DFT results

formula & symmetry & theory & result \\
\hline
La$_3$Mg$_3$AuIn$_2$ & P$\bar{6}$2m & r2SCAN & energy above the hull (EAH) 12 meV atom⁻¹; crystal binding energy relative to isolated atoms 3.38 eV per atom; DOS at E$_F$ 0.93 per eV per atom; bare linear specific-heat coefficient γ$_b$ 19.62 mJ/(mol K²); D$_{calc}$ 6.11 g/cm^3; heat of formation with spin-orbit effects included -0.596 eV per atom \\
Sr$_2$Pd$_3$Zn$_2$ & C2/m & r2SCAN & energy above the hull (EAH) 90 meV atom⁻¹; crystal binding energy relative to isolated atoms 3.23 eV per atom; DOS at E$_F$ 0.40 per eV per atom; bare linear specific-heat coefficient γ$_b$ 6.65 mJ/(mol K²); D$_{calc}$ 6.92 g/cm^3 \\
GaLa4PS2 & P2/m & r²SCAN+rVV10 & energy above the hull (EAH) 84 meV atom⁻¹; crystal binding energy relative to isolated atoms 5.52 eV per atom; DOS at E$_F$ 0.30 per eV per atom; bare linear specific-heat coefficient γ$_b$ 5.76 mJ/(mol K²); D$_{calc}$ 5.47 g/cm^3 \\
Sc$_5$BTe$_4$ & I4/m & r2SCAN & energy above the hull (EAH) 54 meV atom⁻¹; crystal binding energy relative to isolated atoms 4.70 eV per atom; DOS at E$_F$ 0.34 per eV per atom; bare linear specific-heat coefficient γ$_b$ 8.0 mJ/(mol K²); D$_{calc}$ 5.20 g/cm^3; heat of formation with spin-orbit effects included -1.156 eV per atom \\
Ga$_2$SnBi$_2$ & I4/mmm & r²SCAN+rVV10 & energy above the hull (EAH) 176 meV atom⁻¹; crystal binding energy relative to isolated atoms 2.75 eV per atom; DOS at E$_F$ 0.44 per eV per atom; bare linear specific-heat coefficient γ$_b$ 5.15 mJ/(mol K²); D$_{calc}$ 8.72 g/cm^3; heat of formation with spin-orbit effects included 0.186 eV per atom \\
MoPd3 & I4/mmm & r2SCAN & energy above the hull (EAH) 55 meV atom⁻¹; crystal binding energy relative to isolated atoms 4.51 eV per atom; DOS at E$_F$ 0.67 per eV per atom; bare linear specific-heat coefficient γ$_b$ 6.28 mJ/(mol K²); D$_{calc}$ 11.64 g/cm^3 \\
CePdAs & P6$_3$/mmc & r2SCAN & energy above the hull (EAH) 0.0 meV atom⁻¹; crystal binding energy relative to isolated atoms 4.97 eV per atom; DOS at E$_F$ 0.14 per eV per atom; bare linear specific-heat coefficient γ$_b$ 0.96 mJ/(mol K²); D$_{calc}$ 8.17 g/cm^3 \\
BaMg11 & I41/amd & r2SCAN & energy above the hull (EAH) 0.0 meV atom⁻¹; crystal binding energy relative to isolated atoms 1.79 eV per atom; DOS at E$_F$ 0.31 per eV per atom; bare linear specific-heat coefficient γ$_b$ 8.6 mJ/(mol K²); D$_{calc}$ 2.15 g/cm^3 \\
Ba$_3$Cu$_3$Ga$_8$ & Immm & r2SCAN & energy above the hull (EAH) 107 meV atom⁻¹; crystal binding energy relative to isolated atoms 3.22 eV per atom; DOS at E$_F$ 0.26 per eV per atom; bare linear specific-heat coefficient γ$_b$ 8.7 mJ/(mol K²); D$_{calc}$ 6.26 g/cm^3 \\
Mg$_5$PdAg$_6$ & Immm & r2SCAN & energy above the hull (EAH) 54 meV atom⁻¹; crystal binding energy relative to isolated atoms 2.70 eV per atom; DOS at E$_F$ 0.27 per eV per atom; bare linear specific-heat coefficient γ$_b$ 7.7 mJ/(mol K²); D$_{calc}$ 6.91 g/cm^3 \\
SrIrAs & I4$_1$md & r2SCAN & energy above the hull (EAH) 77 meV atom⁻¹; crystal binding energy relative to isolated atoms 4.75 eV per atom; DOS at E$_F$ 0.48 per eV per atom; bare linear specific-heat coefficient γ$_b$ 3.39 mJ/(mol K²); D$_{calc}$ 8.66 g/cm^3; heat of formation with spin-orbit effects included -0.810 eV per atom \\
Eu$_2$Co$_4$GeSi$_3$ & P4mm & r2SCAN & energy above the hull (EAH) 7 meV atom⁻¹; crystal binding energy relative to isolated atoms 4.65 eV per atom; DOS at E$_F$ 0.59 per eV per atom; bare linear specific-heat coefficient γ$_b$ 13.9 mJ/(mol K²); D$_{calc}$ 7.44 g/cm^3 \\
SrPdZn$_6$ & P4/mmm & r2SCAN & energy above the hull (EAH) 117 meV atom⁻¹; crystal binding energy relative to isolated atoms 2.08 eV per atom; DOS at E$_F$ 0.46 per eV per atom; bare linear specific-heat coefficient γ$_b$ 8.56 mJ/(mol K²); D$_{calc}$ 6.46 g/cm^3 \\
Y$_2$Cu$_2$Zn$_{15}$ & R$\bar{3}$m & r2SCAN & energy above the hull (EAH) 29 meV atom⁻¹; crystal binding energy relative to isolated atoms 2.27 eV per atom; DOS at E$_F$ 0.35 per eV per atom; bare linear specific-heat coefficient γ$_b$ 15.6 mJ/(mol K²); D$_{calc}$ 7.40 g/cm^3 \\
Pd8Sb2As & C2/m & r2SCAN & energy above the hull (EAH) 26 meV atom⁻¹; crystal binding energy relative to isolated atoms 4.11 eV per atom; DOS at E$_F$ 0.30 per eV per atom; bare linear specific-heat coefficient γ$_b$ 7.8 mJ/(mol K²); D$_{calc}$ 10.72 g/cm^3; heat of formation with spin-orbit effects included -0.393 eV per atom \\
Ta$_2$PdSe$_4$S$_2$ & C2/m & r²SCAN+rVV10 & energy above the hull (EAH) 19 meV atom⁻¹; crystal binding energy relative to isolated atoms 5.07 eV per atom; DOS at E$_F$ 0.14 per eV per atom; bare linear specific-heat coefficient γ$_b$ 3.06 mJ/(mol K²); D$_{calc}$ 7.27 g/cm^3; heat of formation with spin-orbit effects included -0.834 eV per atom \\